Simulation summary

We ran PET-OMat on B2 CuZr (temperature: 1200) and found that its mean linear thermal expansion coefficient from 300 to 1200 K by molecular dynamics with a universal interatomic potential is 12.1 ×10⁻⁶ K⁻¹ and its α_max − α_min among the a, b and c axes (300 K to 1200 K, uMLIP-MD) is 0.0 ×10⁻⁶ K⁻¹.
When Ca5Ge6Pd6 (Im-3m) (temperature: 1200) is calculated with PET-MAD, the mean linear thermal expansion coefficient from 300 to 1200 K by molecular dynamics with a universal interatomic potential is 17.5 ×10⁻⁶ K⁻¹ and the α_max − α_min among the a, b and c axes (300 K to 1200 K, uMLIP-MD) is 0.0 ×10⁻⁶ K⁻¹.